When B20Co10Fe57Hf13 metallic glass is calculated with r²SCAN (remark: a learned potential made the glass; this method failed its lab check), the phonon thermal conductivity at 300 K is 0.62 W/m·K.

We ran r²SCAN on Co68Ta20W12 metallic glass (remark: a learned potential made the glass; some cells are partly ordered; this method failed its lab check) and found that its phonon thermal conductivity at 300 K is 0.57 W/m·K.